{"formula": "Sn3GeSi2", "sg": "I-4m2, tetragonal", "xc": "GGA-PBEsol", "remark": "doubtful: it relaxed to a cell whose proportions differ from the given one's by over 8%", "cell volume V (12 atoms) [Å³]": 329.2, "volume per atom [Å³]": 27.43}
{"formula": "chalcopyrite CuGaSe2", "sg": "I-42d, tetragonal", "xc": "r²SCAN", "cell volume V (Z = 4) [Å³]": 349.4}
{"formula": "Cs3H2F", "sg": "Cmmm, orthorhombic", "xc": "HSE", "cell volume V [Å³]": 734.9, "number of atoms in the cell": 24}
{"formula": "GeSi5N8", "sg": "F-43m, cubic", "xc": "AM05", "cell volume V [Å³]": 479.8, "number of formula units Z": 4, "volume per atom [Å³]": 8.567}
{"formula": "erlichmanite (OsS2)", "xc": "r²SCAN", "cell volume V [Å³]": 180.2, "number of atoms in the cell": 12, "volume per atom [Å³]": 15.02}
{"formula": "Nb2Sn3S2Se8", "sg": "P3m1, trigonal", "xc": "r2SCAN+rVV10", "cell volume V [Å³]": 361.7, "number of formula units Z": 1}
{"formula": "MgMn2O4", "sg": "Fddd", "xc": "GGA-PBE", "cell volume V (Z = 8) [Å³]": 625.8}
{"formula": "ScSBr", "sg": "C2/m", "xc": "r2SCAN+rVV10", "cell volume V (Z = 4) [Å³]": 334.9}
{"formula": "V4S6TeSe", "sg": "P1, triclinic", "xc": "r2SCAN+D3(BJ)", "cell volume V [Å³]": 225.1, "number of formula units Z": 1}
{"formula": "MgS", "sg": "R3m, rhombohedral", "xc": "r²SCAN", "cell volume V (hexagonal axes) [Å³]": 408.4, "number of atoms in the cell": 18}
{"formula": "Cu7NiO8", "sg": "R-3m", "xc": "PBE+U", "cell volume V (hexagonal axes) [Å³]": 480.5, "number of atoms in the cell": 48}
{"formula": "RuNiCu", "sg": "I4mm, tetragonal", "xc": "SevenNet-0 (machine-learned potential)", "cell volume V (6 atoms) [Å³]": 73.39}
{"formula": "Ca4Pd4AsP3", "sg": "Fmm2", "xc": "PET-OMat-S (machine-learned potential)", "cell volume V (48 atoms) [Å³]": 1000}
{"formula": "Pb2SnHfO6", "sg": "P4/mmm", "xc": "GGA-PBE", "cell volume V (10 atoms) [Å³]": 141.8}
{"formula": "CTe2", "sg": "P42/mnm", "xc": "optB86b-vdW", "cell volume V (6 atoms) [Å³]": 208.6, "volume per atom [Å³]": 34.76}
{"formula": "RbTl2Al2F9", "sg": "P4bm, tetragonal", "xc": "r²SCAN", "cell volume V [Å³]": 410.5, "number of formula units Z": 2}
{"formula": "Rb2K2Zn2SiGe", "sg": "Cm, monoclinic", "xc": "GGA-PBEsol", "cell volume V (16 atoms) [Å³]": 507.0, "volume per atom [Å³]": 31.69}
{"formula": "Sc6SiTe4S", "sg": "C2/m, monoclinic", "xc": "LDA", "cell volume V [Å³]": 526.0, "number of formula units Z": 2}
{"formula": "LiMn6O12", "sg": "P2/m", "xc": "HSE", "cell volume V (Z = 1) [Å³]": 172.5}
{"formula": "Ba2SiN2Cl2", "sg": "C2/m", "xc": "r2SCAN+rVV10", "cell volume V [Å³]": 361.6, "number of atoms in the cell": 14}
{"formula": "Ta2Nb2CN", "sg": "P3m1", "xc": "GGA-PBEsol", "cell volume V [Å³]": 81.10, "number of formula units Z": 1, "volume per atom [Å³]": 13.52}
{"formula": "PbBeZn2Te4", "sg": "P3m1, trigonal", "xc": "GGA-PBEsol", "cell volume V (8 atoms) [Å³]": 237.1, "volume per atom [Å³]": 29.64}
{"formula": "L12 VPt3", "xc": "GGA-PBE", "cell volume V (Z = 1) [Å³]": 60.19}
{"formula": "Sc2Mo3O12", "sg": "P-421m, tetragonal", "xc": "r²SCAN", "cell volume V [Å³]": 512.0, "number of formula units Z": 2, "volume per atom [Å³]": 15.06}
{"formula": "AgCu2Al", "sg": "Pmm2, orthorhombic", "xc": "SCAN+rVV10", "cell volume V (4 atoms) [Å³]": 53.19, "volume per atom [Å³]": 13.30}
{"formula": "Zr3In", "sg": "Pm-3n", "xc": "LDA", "cell volume V [Å³]": 167.3, "number of atoms in the cell": 8}
{"formula": "TiTaRuCo", "sg": "Pmmm, orthorhombic", "xc": "GGA-PBEsol", "cell volume V [Å³]": 56.90, "number of formula units Z": 1}
{"formula": "FeIn31Te16S32", "sg": "Cm, monoclinic", "xc": "r2SCAN+rVV10", "cell volume V (Z = 2) [Å³]": 4923}
{"formula": "SiTe2", "sg": "Ibam, orthorhombic", "xc": "PET-OMat-S+D3(BJ) (machine-learned potential)", "cell volume V (Z = 4) [Å³]": 391.9}
{"formula": "Ru2Ni", "sg": "Fm-3m, cubic", "xc": "r²SCAN", "cell volume V (Z = 4) [Å³]": 172.1}
{"formula": "Na2Ge(OH)6", "sg": "R-3, rhombohedral", "xc": "r2SCAN+rVV10", "cell volume V (hexagonal axes, 45 atoms) [Å³]": 373.0, "volume per atom [Å³]": 8.290}
{"formula": "CuRh", "sg": "P4/mmm, tetragonal", "xc": "GGA-PBEsol", "cell volume V [Å³]": 25.22, "number of formula units Z": 1}